Lu4Eu3O9 in C2/m by DFT (r2SCAN) -> mass density 9.45 g/cm^3, formation energy ΔEcp relative to the most competing phases 49 meV per atom, E_coh per atom 6.59 eV/atom, total density of states (TDOS) at EF 0.20 per eV per atom
CoKTeCl in P4/nmm by r²SCAN+rVV10 -> calculated band-gap energy 0.30 eV